Within r²SCAN, ScCuAu4 (P4/mmm) is found to have a unit cell volume (6 atoms) of 102.9 Å³.
Au<sub>2</sub>Na<sub>4</sub>SbAs (Amm2, no. 38) was studied in GGA-PBE, where its unit cell volume equals 398.4 Å³ and its number of formula units Z equals 2.
Within SevenNet-l3i5 (machine-learned potential), InBSeF<sub>4</sub> (F-43m, no. 216) is found to have a unit cell volume (Z = 4) of 422.5 Å³.
HgCu<sub>2</sub>GeTe<sub>3</sub>S (Cm, no. 8) was studied in r²SCAN+rVV10, where its unit cell volume (Z = 2) equals 413.8 Å³.
SnHf<sub>2</sub>BaO<sub>6</sub> (Cm, no. 8) was studied in r²SCAN+rVV10, where its unit cell volume equals 287.8 Å³ and its number of atoms in the cell equals 20.
Ga<sub>4</sub>Ti<sub>8</sub>N (Pmmm, no. 47) was studied in r²SCAN, where its unit cell volume (13 atoms) equals 198.9 Å³.
Within rVV10, Pt<sub>2</sub>Mo<sub>2</sub>S<sub>5</sub>Te<sub>3</sub> (P3m1, no. 156) is found to have a unit cell volume of 261.7 Å³, a number of formula units Z of 1 and a volume per atom of 21.81 Å³.
Within r²SCAN, Nb<sub>4</sub>RbHO<sub>5</sub> (P4/mmm, no. 123) is found to have a unit cell volume of 143.4 Å³ and a number of formula units Z of 1.